DFT results

formula & symmetry & system & theory & remark & result \\
\hline
CH$_5$NaO$_6$P$_2$ & P2$_1$/c, monoclinic & - & r2SCAN+rVV10 shifted to the HSE06 gap & - & n$_∞$ 1.56; ε$_{inf}$ 2.44; optical constant n at 589 nm 1.57; optical anisotropy Δn in the long-wavelength limit 0.042; birefringence at a wavelength of 589 nm 0.044; Abbe's number 77 \\
Si$_2$N$_2$O (110) (Cmc2$_1$)/TiO$_2$ (101) (I4$_1$/amd) interface & - & - & r2SCAN+rVV10 with HSE06 band edges & - & valence band offset (Si$_2$N$_2$O relative to TiO$_2$) 1.59 eV; conduction band offset (Si$_2$N$_2$O relative to TiO$_2$) 4.65 eV \\
CaAu2GeSe4 & I222 & electrons & HSE06+SOC & - & absolute Seebeck coefficient S(T = 300 K) at doping level N = 1e+18 cm⁻³ -391 uV/K; absolute Seebeck coefficient S(T = 300 K) at doping level N = 1e+19 cm⁻³ -211 uV/K; absolute Seebeck coefficient S(T = 300 K) at doping level N = 1e+20 cm⁻³ -82 uV/K; absolute Seebeck coefficient S(T = 300 K) at doping level N = 1e+21 cm⁻³ -30 uV/K \\
Zr$_3$Nb$_3$Ir$_2$ & Pmm2, orthorhombic & [100]–[001] shear strain: +3.38% & r2SCAN+rVV10+SOC & - & density of electronic states g(E) within roughly 0.2 eV on either side of the Fermi level 0.790 states/eV per atom \\
Fd-3m TiW(100) [bcc (100)] on P42/mnm TiO2(100) & - & - & r2SCAN+rVV10 with HSE06 band edges & this method failed a lab check: a barrier's change between two metals on one substrate & E$_c$ − E$_F$ at the interface 0.46 eV; E$_F$ − E$_v$ at the interface 2.92 eV \\
chalcopyrite zinc silicon arsenide & I$\bar{4}$2d, tetragonal & conduction electrons & r2SCAN+SOC & - & maximum PF/τ at 300 K with a Seebeck coefficient of at least 100 μV/K in magnitude 14 ×10¹⁰ W/(m K² s); maximum PF/τ at 600 K with a Seebeck coefficient of at least 100 μV/K in magnitude 61 ×10¹⁰ W/(m K² s) \\
Y$_2$Cu$_4$GaGe$_3$ & P$\bar{4}$m2, tetragonal & - & r²SCAN & - & density of states at the Fermi level 0.31 per eV per atom \\
CaY$_2$SnC & P4/mmm, tetragonal & - & r²SCAN & - & density of states at the Fermi level 0.086 per eV per atom \\
NiAu4Ag & P4/mmm & - & EAM (force field) & - & incompressibility 145 GPa \\
AlMnNi$_2$C & P4/mmm, tetragonal & - & PBEsol+DMFT & - & long-time d-shell moment in the paramagnet (maximum over sites) 0.968 μB; max. d-shell μ$_{inst}$ 2.143 μB; ratio of the quasiparticle effective mass to the band mass 2.095 \\
amorphous HfAl2O5 & - & S on Al's site, mean over sites & HSE06 & this method failed its lab check; a learned potential made the glass & transition level ε(+3/+2) measured from the VBM 3.71 eV; transition level ε(+3/+2) measured down from the CBM 2.02 eV; transition level ε(+2/+1) measured from the VBM 0.85 eV; transition level ε(+2/+1) measured down from the CBM 4.88 eV; transition level ε(+1/0) measured from the VBM 3.77 eV; transition level ε(+1/0) measured down from the CBM 1.96 eV \\
TiTa6Nb5 & Immm & - & r²SCAN & - & wavelength of the dip in R(λ) 540 nm; R at the reflectance dip 44 % \\